Simulation summary

Q: What does r²SCAN give for AlSeI [Pmn2_1, No. 31]?
A: The total magnetization per formula unit is 0.00 μB.

Task: estimate the GGA-PBEsol result for Nd2CoO4 [Fmmm] (remark: not the ground state).
Answer: magnetic moment 0.00 μB/formula unit

Task: estimate the v2-sregTM result for Mn3Ir [Pm-3m, No. 221] (remark: doubtful).
Answer: magnetic moment 2.72 μB per formula unit

Q: What does r²SCAN give for Ho2AuIn3 [P3m1, No. 156] (remark: 4f moments left out)?
A: The total magnetic moment per formula unit is 0.00 μB.